Crystal; Symmetry; Case; Functional; Calculated E_g (direct) [eV]
AlB3As4; R3m; -; DFT-HSE06; 1.599
CdHgZnSe3; P3m1, no. 156; -; DFT-HSE06; 0.914
Bi4O3Te3; R3m, no. 160; -; DFT-HSE06; 1.153
pyrochlore lanthanum zirconate; -; +2.4% biaxial strain in (111), no Poisson relaxation; RS-DDH; 6.169